First-principles data

PET-MAD-S 1.6 (machine-learned potential) predicts that PbCs2BrI3 (Immm, No. 71) has a volume of the conventional unit cell (Z = 2) of 723.8 Å³. PBE+D3 predicts that rock-salt LaSb (Fm-3m) has a volume of the conventional unit cell (Z = 4) of 274.2 Å³. r2SCAN+U predicts that MnP2O5F2 (C2, No. 5) has a volume of the conventional unit cell (20 atoms) of 277.6 Å³. PET-OMAD-S (machine-learned potential) gives wurtzite indium phosphide a volume of the conventional unit cell (4 atoms) of 101.7 Å³. DFT-r2SCAN gives CoCaLiH6 (F-43m, No. 216) a volume of the conventional unit cell (36 atoms) of 307.6 Å³. DFT-r2SCAN predicts that Rb2MgCl4 (I4/mmm) has a volume of the conventional unit cell (14 atoms) of 404.6 Å³ and a volume per atom of 28.90 Å³. DFT-r2SCAN gives MoAc2O5 (Pnma, No. 62) a volume of the conventional unit cell of 551.4 Å³ and a number of formula units Z of 4. DFT-r2SCAN gives Ga5RuMn4 (P4/mmm, No. 123) a volume of the conventional unit cell (Z = 1) of 141.7 Å³. r2SCAN+U gives SrMn(CO3)2 (P63/mmc) a volume of the conventional unit cell of 272.0 Å³, a number of atoms in the cell of 20 and a volume per atom of 13.60 Å³. r2SCAN+rVV10 predicts that SmPbRbBr6 (P-31c, No. 163) has a volume of the conventional unit cell (Z = 2) of 705.2 Å³ and a volume per atom of 39.18 Å³. SevenNet-0+D3(BJ) (machine-learned potential) predicts that InGaY2N4 (P-42m) has a volume of the conventional unit cell of 127.5 Å³, a number of atoms in the cell of 8 and a volume per atom of 15.94 Å³. DFT-PBEsol predicts that B1 lead telluride has a volume of the conventional unit cell (8 atoms) of 266.0 Å³. DFT-PBEsol predicts that Ba3P2S8 (R-3m) has a volume of the conventional unit cell (hexagonal axes, 39 atoms) of 950.4 Å³. DFT-PBE predicts that Cd6SeS2Te3 (P31m, No. 157) has a volume of the conventional unit cell (12 atoms) of 375.8 Å³ and a volume per atom of 31.31 Å³. MS1 gives Au4GaAl3 (P4/mmm) a volume of the conventional unit cell of 128.9 Å³ and a number of formula units Z of 1. CAM-B3LYP predicts that InAlCu2O4 (R-3m, No. 166) has a volume of the conventional unit cell (hexagonal axes) of 570.1 Å³ and a number of formula units Z of 6. PBE+U predicts that NiSr2AsO6 (Fm-3m, No. 225) has a volume of the conventional unit cell (Z = 4) of 481.2 Å³ and a volume per atom of 12.03 Å³. DFT-PBE predicts that HfZrO4 (P21212) has a volume of the conventional unit cell (12 atoms) of 150.9 Å³. DFT-PBEsol predicts that Re4Ta3Si (Pmmm, No. 47) has a volume of the conventional unit cell of 122.4 Å³ and a number of atoms in the cell of 8. rev-vdW-DF2 gives Ge3C (Imm2) a volume of the conventional unit cell (16 atoms) of 276.9 Å³. r2SCAN0 predicts that antimony trifluoride (Ama2, No. 40) has a volume of the conventional unit cell (Z = 4) of 262.9 Å³. DFT-PBEsol predicts that Ba2Ir3O8 (C2/m) has a volume of the conventional unit cell (26 atoms) of 387.4 Å³. r2SCAN+rVV10 predicts that RbC4H (R-3m) has a volume of the conventional unit cell (hexagonal axes) of 592.9 Å³ and a number of formula units Z of 6. LAK gives Ag2SrSi2 (I4/mmm, No. 139) a volume of the conventional unit cell (Z = 2) of 212.2 Å³.